| crystal | symmetry | case | functional | result |
|---|---|---|---|---|
| MoRh3Al2 | P4/mmm, tetragonal | - | HSE12s | volume 13.3 Å³/atom |
| Pb2La4I2Cl | P-3m1, trigonal | - | rev-vdW-DF2 | magnetic moment 0.00 μB/atom |
| IrCuZn6 | Pmm2, orthorhombic | point defect Ni_Cu, 1 in 4 | HSE12 | density of states within about 0.4 eV of the Fermi level 0.218 states/eV per atom |
| Ag3UCl8 | C222, orthorhombic | - | r2SCAN+U | band centre from the valence band top (filled shells, Cl 3p) -2.61 eV |